Calculated properties

r2SCAN+rVV10 run on hexagonal Zr (101̄1)/cubic MgAl₂O₄ (110) interface, lattice match 2 (remark: this method failed a lab check: work of separation) finished: work of interfacial separation = 2.10 J/m²
DFT (r2SCAN) run on LaCoSi₃ [Cmmm, orthorhombic] finished: La-site Vzz = 4.13 ×10²¹ V/m², asymmetry parameter η of the La EFG tensor = 0.78, abs(CQ) for La = 20.6 MHz, highest NQR transition frequency for La = 4.12 MHz, Co-site Vzz = -4.70 ×10²¹ V/m², asymmetry parameter η of the Co EFG tensor = 0.29
DFT (r2SCAN) run on Sc₉Hf₂Zr [P4/mmm, tetragonal] finished: modulus of rigidity = 34.4 GPa, Young's modulus of elasticity = 87.4 GPa, Poisson's ratio ν = 0.27, density ρ = 4.90 g cm⁻³, bulk modulus (K) = 63.8 GPa, universal anisotropy index A^U = 1.1
r2SCAN+rVV10 run on K₂MgNpSe₄ [P2/m, monoclinic] finished: valence-band separation Ev1 − Ev2 within the VBM spin channel = 0.12 eV